First-principles data

Compound  Symmetry  Method  Result
Cr₅(PO₄)₄  No. 2  r2SCAN+U  elastic modulus c24 27.7 GPa; elastic modulus c25 7.7 GPa; elastic modulus c26 14.5 GPa; elastic modulus c34 20.4 GPa; elastic modulus c35 -3.1 GPa; elastic modulus c36 10.8 GPa
Ti₂Te₂S  No. 11  r²SCAN  elastic modulus c11 74.4 GPa; elastic modulus c12 27.5 GPa; elastic modulus c13 28.7 GPa; elastic modulus c22 102 GPa; elastic modulus c23 27.5 GPa; elastic modulus c33 80.3 GPa
SrAgScTe₂Se  No. 63  r2SCAN+rVV10  elastic modulus c11 89.9 GPa; elastic modulus c12 31.8 GPa; elastic modulus c13 30.9 GPa; elastic modulus c22 76.9 GPa; elastic modulus c23 31.3 GPa; elastic modulus c33 89.2 GPa
CdI₃  No. 5  r2SCAN+rVV10  elastic modulus c11 24.1 GPa; elastic modulus c12 4.9 GPa; elastic modulus c13 6.7 GPa; elastic modulus c22 21.2 GPa; elastic modulus c23 8.5 GPa; elastic modulus c33 11.7 GPa